Within HSE06+D3(BJ), Br2 Cl1 Nb1 O1 (space group C2) is found to have a unit cell volume of 490.2 Å³ and a number of formula units Z of 4.

Within revTPSS, D022 TaPd3 is found to have a volume of the conventional unit cell of 119.5 Å³, a number of formula units Z of 2 and a volume per atom of 14.94 Å³.

Al1 B2 Be1 (space group R3m) was studied in r²SCAN, where its unit cell volume (hexagonal axes) equals 110.5 Å³, its number of formula units Z equals 3 and its volume per atom equals 9.210 Å³.

Na3Y3Se2S4 (space group P-1) was studied in SevenNet-0 (machine-learned potential), where its volume of the conventional unit cell equals 289.1 Å³, its number of atoms in the cell equals 12 and its volume per atom equals 24.09 Å³.

SiB6 (space group R-3m) was studied in r²SCAN, where its unit cell volume (hexagonal axes) equals 388.5 Å³ and its number of atoms in the cell equals 42.

Within Stillinger-Weber (force field), Cd5 Hg1 S1 Te5 (space group P1) is found to have a unit cell volume of 387.2 Å³ and a number of formula units Z of 1.

Within revPBE+D3, perovskite KCoF3 (space group Pm-3m) is found to have a unit cell volume of 70.10 Å³, a number of atoms in the cell of 5 and a volume per atom of 14.02 Å³.

La3PdSn3Ge2 (space group P-62m) was studied in r²SCAN, where its unit cell volume (9 atoms) equals 230.1 Å³.

C2 Ta1 V1 W2 (space group Cm) was studied in PBEsol, where its unit cell volume equals 147.4 Å³, its number of atoms in the cell equals 12 and its volume per atom equals 12.28 Å³.

Within PBEsol, Ir1 O6 Sr3 (space group Fm-3m) (remark: doubtful) is found to have a unit cell volume of 599.7 Å³ and a number of atoms in the cell of 40.

As4 Ga5 Sb1 (space group R3m) was studied in MACE-MPA-0 (machine-learned potential), where its cell volume (hexagonal axes) equals 744.9 Å³ and its number of formula units Z equals 3.

Li4Fe4PAs3 (space group Amm2) was studied in MACE-MPA-0 (machine-learned potential), where its volume of the conventional unit cell equals 339.8 Å³, its number of formula units Z equals 2 and its volume per atom equals 14.16 Å³.

Ta8 W1 (space group I4/mmm) was studied in r²SCAN, where its cell volume V (18 atoms) equals 321.0 Å³.

Within PET-OMat-S (machine-learned potential), Ca1 Mg1 Pd2 Si2 (space group P-3m1) is found to have a cell volume V (Z = 1) of 110.7 Å³ and a volume per atom of 18.44 Å³.

Within r²SCAN, Ag2 Zr1 (space group I4/mmm) is found to have a cell volume of 113.5 Å³ and a number of formula units Z of 2.

Within r²SCAN, Ga1 In5 S8 (space group I-4) is found to have a conventional cell volume of 655.2 Å³ and a number of formula units Z of 2.

Within LDA, h-ScN (space group P6_3/mmc) is found to have a conventional cell volume (4 atoms) of 51.59 Å³.

In1 Ni6 Ta1 (space group P6_3/mmc) was studied in r2SCAN+rVV10, where its unit cell volume equals 193.6 Å³ and its number of atoms in the cell equals 16.

SnFBr (space group P21/m) was studied in r2SCAN+rVV10, where its volume of the conventional unit cell (6 atoms) equals 151.6 Å³.

Cd4 Hg1 S1 Te4 (space group R3m) was studied in PBEsol, where its unit cell volume (hexagonal axes) equals 967.0 Å³, its number of formula units Z equals 3 and its volume per atom equals 32.23 Å³.

Within PBE, Cd1 Eu1 Hg1 Lu1 (space group I-4m2) is found to have a unit-cell volume of 215.8 Å³ and a number of formula units Z of 2.

GaN (space group P63/mmc) was studied in GFN1-xTB (tight binding), where its conventional cell volume equals 45.19 Å³ and its number of atoms in the cell equals 4.

Within PBEsol, Ge1 O4 Zr1 (space group P2/c) is found to have a cell volume (Z = 2) of 150.7 Å³.

Within r²SCAN, Heusler Ru2NbGa (space group Fm-3m) is found to have a conventional cell volume of 233.4 Å³ and a number of formula units Z of 4.

Within SevenNet-l3i5 (machine-learned potential), Ag1 As1 S4 Zn1 (space group I-4) is found to have a unit cell volume (Z = 2) of 313.7 Å³.

Within PBEsol, double perovskite Ba2ZnWO6 is found to have a unit cell volume (Z = 4) of 529.5 Å³.

Within r²SCAN, Sr4Zn3Ga (space group Pm) is found to have a unit cell volume (8 atoms) of 250.1 Å³.

K9 N1 Te3 (space group Pm-3m) was studied in PET-MAD-S 1.6 (machine-learned potential), where its unit cell volume equals 477.6 Å³ and its number of formula units Z equals 1.

Within r2SCAN+rVV10, Al1 Ge1 Ru2 (space group P4/mmm) is found to have a unit cell volume of 53.02 Å³ and a number of formula units Z of 1.

C2 V1 W1 (space group Pmm2) was studied in r²SCAN, where its volume of the unit cell equals 39.54 Å³ and its number of atoms in the cell equals 4.

Within r²SCAN, Bi10 Cs1 Nb20 Ta35 (space group P4/m) is found to have a cell volume V (Z = 1) of 1486 Å³.

Co1 Fe1 (space group R-3m) was studied in PET-OMat-S (machine-learned potential), where its conventional cell volume (hexagonal axes, 6 atoms) equals 67.94 Å³.